First-principles data

PBE+D3 predicts that ordered Ba0.25Sr0.75 [Fm-3m] (remark: doubtful: it includes the strain energy of another functional's geometry) has an alloy formation energy referenced to the Im-3m phases of barium and strontium of 6.903 meV per atom.